Simulation summary

When rhombohedral Zn3GaRhO6 (space group R3m) is calculated with r²SCAN, the energy spacing of the two uppermost valence bands is 0.88 eV.
When tetragonal magnesium cyanamide (space group I-42d) is calculated with r²SCAN, the energy spacing of the two uppermost valence bands is 0.00 eV.
When monoclinic C7H11N3O5 (space group P21) is calculated with r2SCAN+rVV10, the energy spacing of the two uppermost valence bands is 0.01 eV.
We ran r²SCAN on Bi4B6O15 (space group C2/c) and found that its energy spacing of the two uppermost valence bands is 0.00 eV.
We ran r2SCAN+rVV10 on KTl3Br6 (space group P21/c) and found that its energy spacing of the two uppermost valence bands is 0.00 eV.
When trigonal WMo2Se2S4 (space group P3m1) is calculated with r2SCAN+rVV10, the energy spacing of the two uppermost valence bands is 0.28 eV.
When AgGaSeS (space group I212121) is calculated with r²SCAN, the energy spacing of the two uppermost valence bands is 0.09 eV.
When monoclinic AgP3O8 (space group C2/m) is calculated with r²SCAN, the energy spacing of the two uppermost valence bands is 0.42 eV.
We ran r²SCAN on rhombohedral ErCoH6 (space group R-3m) and found that its energy spacing of the two uppermost valence bands is 0.00 eV.
When trigonal Cs3SrMg2Cl9 (space group P-3m1) is calculated with r2SCAN+rVV10, the energy spacing of the two uppermost valence bands is 0.00 eV.
We ran r²SCAN on triclinic TlNpO3(TeO3) (space group P1) and found that its energy spacing of the two uppermost valence bands is 0.46 eV.
We ran r²SCAN on cubic K2TlRhF6 (space group Fm-3m) and found that its energy spacing of the two uppermost valence bands is 0.00 eV.
We ran r2SCAN+rVV10 on tetragonal Tl2BeSnSe4 (space group I-4) and found that its energy spacing of the two uppermost valence bands is 0.63 eV.
We ran r2SCAN+rVV10 on triclinic C8H18Cl2N2O2Zn (space group P-1) and found that its energy spacing of the two uppermost valence bands is 0.09 eV.
When cubic CeTh3O8 (space group Pm-3m) is calculated with r²SCAN, the energy spacing of the two uppermost valence bands is 0.00 eV.
We ran r2SCAN+rVV10 on rhombohedral CsK2LaBr6 (space group R3) and found that its energy spacing of the two uppermost valence bands is 0.00 eV.